strontium lanthanum aluminate (I4mm) by PBEsol => unit cell volume 174.8 Å³, number of formula units Z 2, volume per atom 12.49 Å³
Hf3Si2 (P4/mbm) by PBEsol => unit cell volume 175.7 Å³, number of atoms in the cell 10
ZnAlSbTe (P3m1) by r2SCAN+rVV10 => unit cell volume 344.5 Å³, number of atoms in the cell 12
Ca2YAgSe4 (P2/m) by PBEsol => unit cell volume 193.6 Å³, number of atoms in the cell 8